Q: What does r2SCAN meta-GGA give for TiO2 [Pnma]?
A: The elastic constant (C11) is 22.5 GPa, the elastic constant (C12) is -12.7 GPa, the elastic constant (C13) is 8.7 GPa, the elastic constant (C22) is 132 GPa, the elastic constant (C23) is 64.8 GPa and the elastic constant (C33) is 64.4 GPa.

Task: estimate the r²SCAN+U result for monoclinic NH₅VSe₂O₇ [#11].
Answer: elastic constant (C11) 37.2 GPa, elastic constant (C12) 27.0 GPa, elastic constant (C13) 21.2 GPa, elastic constant (C22) 148 GPa, elastic constant (C23) 27.5 GPa and elastic constant (C33) 87.7 GPa